DFT results

| formula | symmetry | theory | result |
|---|---|---|---|
| KAgF2 | P63/mmc | HSE06 hybrid DFT | cell volume (Z = 2) 137.0 Å³ |
| YMn2C2 | P-3m1 | r2SCAN meta-GGA | unit-cell volume 62.90 Å³; number of atoms in the cell 5; volume per atom 12.58 Å³ |
| Ca2BeN2 | I4/mmm | r2SCAN meta-GGA | cell volume V 144.5 Å³; number of atoms in the cell 10 |
| YScPt4Zn6 | Immm | MACE-MPA-0 (machine-learned potential) | volume of the unit cell (24 atoms) 406.8 Å³ |